At the r2SCAN+rVV10 with HSE06 band edges level, the hexagonal C (0001)/CeO2 (111) contact (remark: this method failed a lab check: a barrier's change between two metals on one substrate) shows a Φ_Bn of 1.07 eV and a Φ_Bp of 2.40 eV.
According to r2SCAN+rVV10 with HSE06 band edges, the MnPd (101)/Si2N2O (100) contact, fit 2 (remark: this method failed a lab check: a barrier's change between two metals on one substrate) has a Φ_Bn of 4.06 eV and a Φ_Bp of 2.59 eV.